Calculated properties

Formula	Space group	Theory	Remark	Result
ordered La3Mg1.5Zn0.5	P2_1/m	DFT (r2SCAN)	-	unit cell volume (20 atoms) 627.0 Å³
As3Sc4Te	P6_3/mmc	DFT (r2SCAN)	-	unit cell volume 346.4 Å³; number of atoms in the cell 16
SrHfO3	Pnma	DFT-PBEsol	-	unit cell volume 268.3 Å³; number of formula units Z 4
AlGe3LaRh6	P-6m2	DFT (r2SCAN)	-	unit cell volume 172.4 Å³; number of atoms in the cell 11; volume per atom 15.67 Å³
Se2Te	R-3m	r2SCAN+rVV10	-	unit cell volume (hexagonal axes) 252.2 Å³; number of atoms in the cell 9
orthorhombic BaCl2	Pnma	DFT (r2SCAN)	-	unit cell volume (12 atoms) 355.8 Å³; volume per atom 29.65 Å³
zinc-blende CTa	-	rev-vdW-DF2	-	unit cell volume (Z = 4) 111.1 Å³; volume per atom 13.88 Å³
AuNaTe	P6_3/mmc	r2SCAN+rVV10	-	unit cell volume (Z = 2) 154.0 Å³; volume per atom 25.67 Å³
B2Ga2InP5	Cm	DFT (LDA)	-	unit cell volume 335.6 Å³; number of atoms in the cell 20
AlB3N4	Pmm2	PET-OMAD-S+D3(BJ) (machine-learned potential)	-	unit cell volume 82.08 Å³; number of formula units Z 1; volume per atom 10.26 Å³
Mn5Fe2	C2/c	DFT (r2SCAN)	-	unit cell volume 372.7 Å³; number of formula units Z 4; volume per atom 13.31 Å³
WMn2InB4	Pmmm	BEEF-vdW	doubtful	unit cell volume 81.24 Å³; number of atoms in the cell 8